Computed values

When CsTi2Bi2O in P4/mmm is calculated with r2SCAN+rVV10 (remark: the magnetic order is undecided), the net magnetic moment is 0.00 μB per formula unit.
We ran vdW-DF-cx on ε-FeSi in P2_13 and found that its net magnetic moment is 0.00 μB per formula unit.
We ran DFT (r2SCAN) on V2Mn3Ga in Cmmm and found that its net magnetic moment is 4.18 μB per formula unit.
We ran DFT (r2SCAN) on La2Ni in C2/m (remark: the magnetic order is undecided) and found that its net magnetic moment is 0.42 μB per formula unit.